Computed values

DFT-PBE gives AlSb [F-43m] a cell volume of 242.0 Å³ and a number of formula units Z of 4.

rVV10 gives CuO [P3<sub>2</sub>21] a cell volume (Z = 3) of 59.99 Å³ and a volume per atom of 9.999 Å³.

r2SCAN+SOC gives AgAuIn2 [Amm2] a cell volume of 167.7 Å³, a number of formula units Z of 2 and a volume per atom of 20.96 Å³.

rev-vdW-DF2 predicts that HfTiTa<sub>2</sub>Si<sub>8</sub> [P2] has a cell volume of 178.6 Å³ and a number of atoms in the cell of 12.